DFT (r2SCAN) predicts that Fe₃Mn [I4/mmm, No. 139] has a mean ε2 over 800–2500 nm (interband only, no Drude term) of 31.

DFT (r2SCAN) predicts that GaSc₄PSe₂ [P2/m, No. 10] has a mean ε2 over 800–2500 nm (interband only, no Drude term) of 22.